First-principles data

| compound | symmetry | theory | result |
|---|---|---|---|
| Sc-Au-Ag compound ScAuAg | I4mm, tetragonal | GGA-PBEsol | cell volume V (6 atoms) 107.3 Å³ |
| CdMgGe₂P₄ | I4̄, tetragonal | GGA-PBEsol | unit cell volume 352.2 Å³; number of formula units Z 2 |
| Co2RhAl4 | R-3m | HSE06 hybrid DFT | unit cell volume (hexagonal axes, Z = 3) 275.6 Å³ |
| CaCuAs | P63/mmc | GGA-PBEsol | unit cell volume 115.8 Å³; number of atoms in the cell 6; volume per atom 19.30 Å³ |
| In₆PAs₄Sb | P3m1, trigonal | DFT-LDA | conventional cell volume (12 atoms) 340.1 Å³; volume per atom 28.34 Å³ |
| Ag-Cu-Pt compound Ag₃Cu₃Pt | Cmcm, orthorhombic | MACE-MPA-0 (machine-learned potential) | cell volume (Z = 4) 424.1 Å³ |
| Ni₃Sb (nickel antimonide) | I4/mmm, tetragonal | DFT-LDA | unit cell volume (Z = 2) 96.96 Å³ |
| Cu-In-Au-Sn compound CuInAu₂Sn₂ | R3m, rhombohedral | r2SCAN meta-GGA | unit cell volume (hexagonal axes) 399.3 Å³; number of atoms in the cell 18 |
| VCoAs (vanadium cobalt arsenide) | Pnma, orthorhombic | r2SCAN meta-GGA | cell volume V (Z = 4) 154.4 Å³ |
| Hf2ZrSnSe8 | I-42m | r2SCAN meta-GGA | cell volume V (Z = 2) 581.6 Å³; volume per atom 24.24 Å³ |
| Pd-Sn compound PdSn₂ | I4₁/acd, tetragonal | r2SCAN0 | volume of the conventional unit cell (Z = 16) 1025 Å³ |
| C₆H₂₂Br₄N₂Sn | P1̄, triclinic | rVV10 | conventional cell volume 400.7 Å³; number of formula units Z 1; volume per atom 11.45 Å³ |
| KB₅C | P3₁, trigonal | r2SCAN+rVV10 | unit cell volume 208.7 Å³; number of atoms in the cell 21 |
| GaGe₂Sb | I4̄2d, tetragonal | r2SCAN+rVV10 | cell volume (16 atoms) 411.0 Å³ |
| Mo2RhCo | P4/mmm | GGA-PBEsol | volume of the unit cell 53.68 Å³; number of atoms in the cell 4 |
| Nb5Al2C3 | R-3m | r2SCAN meta-GGA | volume of the conventional unit cell (hexagonal axes) 416.7 Å³; number of formula units Z 3 |